{"formula": "ordered Ba0.5Sr0.5Hf0.5Zr0.5O3", "sg": "F-43m, #216", "xc": "r2SCAN meta-GGA", "formation energy from the elements [eV/atom]": -3.60}
{"formula": "ordered ZnSe0.75S0.25", "sg": "P-43m, #215", "case": "H interstitial defect, growth conditions most conducive to defect formation", "xc": "r2SCAN with HSE06 band edges", "formation energy with the Fermi level at midgap [eV]": 1.83}
{"formula": "MnRb2H5", "sg": "P4/mmm, #123", "xc": "r2SCAN meta-GGA", "mean-field transition temperature TMF [K]": 344, "Curie–Weiss temperature [K]": -255, "width of the magnon spectrum [meV]": 54, "speed of the fastest magnons [km/s]": 32, "lowest spin-wave speed c_min [km/s]": 1.8}
{"formula": "GdRbO2", "sg": "R-3m, #166", "xc": "r2SCAN meta-GGA", "rms atomic displacement of rubidium per Cartesian direction at 0 K [angstrom]": 0.047, "rms atomic displacement of gadolinium per Cartesian direction at 0 K [angstrom]": 0.031, "rms atomic displacement of oxygen per Cartesian direction at 0 K [angstrom]": 0.059}
{"formula": "ZrTmSb", "sg": "I4/mmm, #139", "xc": "r2SCAN meta-GGA", "average Bader volume of Tm [Å³]": 18.1, "average Bader volume of Zr [Å³]": 20.1, "average Bader volume of Sb [Å³]": 35.8}
{"formula": "ZnKCsCl4", "sg": "P21/m, #11", "xc": "r2SCAN+rVV10", "electron band mass [m_e]": 0.44}
{"formula": "ordered Cs0.5K0.5MnCl3", "sg": "C2/c, #15", "xc": "r2SCAN+U+rVV10", "mean atomic spin moment of manganese including its induced spin density [Bohr magnetons]": 5}
{"formula": "SnAgF5(10-2)", "sg": "C2/c, #15", "case": "terminated by F over AgSnF3, from the bulk band edges", "xc": "HSE06 hybrid DFT", "valence band maximum below the vacuum level [eV]": 7.76}
{"formula": "InAgTeS", "sg": "Cc, #9", "case": "at T = 300 K", "xc": "r2SCAN+rVV10", "κL along a in a single 100 nm grain [W m-1 K-1]": 0.59, "intragrain lattice thermal conductivity along b for a grain size of 100 nm [W m-1 K-1]": 0.56, "intragranular κ_lat along the c axis (grain size 100 nm) [W m-1 K-1]": 0.74}
{"formula": "NbVCu", "sg": "P21/m", "xc": "r2SCAN meta-GGA", "elastic constant C11 [GPa]": 260, "elastic constant C12 [GPa]": 123, "elastic constant C13 [GPa]": 128, "elastic constant C22 [GPa]": 216, "elastic constant C23 [GPa]": 127, "elastic constant C33 [GPa]": 245}
{"formula": "Pt(001)/TiO2(101) (rutile structure) interface", "xc": "r2SCAN+rVV10 with HSE06 band edges", "Schottky barrier height for electrons [eV]": 1.03, "experiment": "Pt on TiO2: Schottky barrier for electrons 0.7 eV (film, nanostructure, Pt/TiO2 nanodiode in reaction gas, current-voltage)"}
{"formula": "Ga4PtNi", "sg": "P4/mmm, #123", "xc": "r2SCAN meta-GGA", "remark": "metallic, and in good metals electrons carry most of the heat", "ratio of bulk to shear moduli (K/G)": 3.67, "longitudinal sound velocity [km/s]": 4.37, "transverse sound velocity [km/s]": 1.95, "mean sound speed [km/s]": 2.20, "TD [K]": 260, "amorphous limit of the lattice thermal conductivity [W m-1 K-1]": 0.72}
{"formula": "ZnP", "sg": "Pbca, #61", "xc": "r2SCAN+SOC", "remark": "The undoped crystal's own electrons and holes change the coefficient by 10 μV/K or more up to 10¹⁸ per cm³ at 900 K, and the second set's often at heavier doping and lower temperature too. Those values hang on the gap, and on giving electrons and holes the same relaxation time. r2SCAN usually makes a gap too narrow. HSE06 gives these bands a gap of 1.41 eV", "σaa/τ at zero doping and T = 600 K [×10¹⁸ per Ω m s]": 0.00037, "σaa/τ at zero doping and T = 900 K [×10¹⁸ per Ω m s]": 0.020, "intrinsic electrical conductivity in the b direction divided by the relaxation time at 600 K [×10¹⁸ per Ω m s]": 0.00036, "intrinsic electrical conductivity in the b direction divided by the relaxation time at 900 K [×10¹⁸ per Ω m s]": 0.021, "intrinsic c-axis conductivity normalised by the relaxation time τ at 600 K [×10¹⁸ per Ω m s]": 0.00046, "intrinsic c-axis conductivity normalised by the relaxation time τ at 900 K [×10¹⁸ per Ω m s]": 0.024}
{"formula": "PbB5O7F3", "sg": "Cmc21, #36", "xc": "r2SCAN meta-GGA", "energy above hull (E_hull) [meV atom⁻¹]": 0.0, "crystal binding energy relative to isolated atoms [eV/atom]": 6.15, "density [g cm⁻³]": 4.01, "energy of formation including the spin-orbit interaction [eV/atom]": -2.608}
{"formula": "Ba4SrB3N6", "sg": "Im-3m", "xc": "r2SCAN meta-GGA", "frequency of the uppermost N NQR line [MHz]": 0.184}
{"formula": "Y2Mg3Si3N8", "sg": "Pm, #6", "case": "Al at the Si position (site 2 of 2), site fraction 1/6", "xc": "r2SCAN meta-GGA", "net spin magnetization integrated over the cell [Bohr magnetons]": 1, "largest atomic spin magnetic moment [Bohr magnetons]": 0.298}
{"formula": "KOH·H2O", "sg": "P21/c, #14", "xc": "r2SCAN shifted to the HSE06 gap", "static index of refraction (electronic only)": 1.50, "high-frequency relative permittivity": 2.24, "refractive index at 589 nm": 1.51, "long-wavelength birefringence": 0.029, "birefringence Δn at 589 nm": 0.030, "Abbe value": 73}
{"formula": "NiCo2Ru2", "sg": "P2/m, #10", "case": "biaxial ε∥ = -2%, (001) plane", "xc": "r2SCAN meta-GGA", "volume per atom [Å^3/atom]": 11.8}
{"formula": "Pd4RuTi3", "sg": "P4/mmm, #123", "xc": "r2SCAN meta-GGA", "real part of the relative permittivity at 633 nm": 15, "absorptive part ε2 of the complex permittivity for 633 nm light": 25}
{"formula": "GaBNAs", "sg": "P3m1", "xc": "HSE06 hybrid DFT", "theoretical bandgap [eV]": 0.37}
{"formula": "Bi2Te3-type In2Te3", "sg": "R-3m", "case": "at 2 GPa", "xc": "HISS+SOC", "near-Fermi-level density of states (DOS, window half-width ≈ 0.2 eV) [states/eV per atom]": 0.175}
{"formula": "Ga2Au5Ag", "sg": "Immm, #71", "xc": "r2SCAN meta-GGA", "density of states at the Fermi energy including spin-orbit interaction [per eV per atom]": 0.31}
{"formula": "Sn2CdF6", "sg": "P-1, #2", "xc": "r2SCAN+rVV10", "volume per atom [Å^3/atom]": 15.7}
{"formula": "Au2ZnF8", "sg": "P21/c, #14", "case": "p-type carriers", "xc": "HSE06+SOC", "remark": "The holes are so heavy that they may hop rather than move in bands, which the calculation assumes", "absolute Seebeck coefficient S(T = 300 K) at doping level N = 1e+18 cm⁻³ [μV K⁻¹]": 790, "absolute Seebeck coefficient S(T = 300 K) at doping level N = 1e+19 cm⁻³ [μV K⁻¹]": 592, "absolute Seebeck coefficient S(T = 300 K) at doping level N = 1e+20 cm⁻³ [μV K⁻¹]": 393, "absolute Seebeck coefficient S(T = 300 K) at doping level N = 1e+21 cm⁻³ [μV K⁻¹]": 194}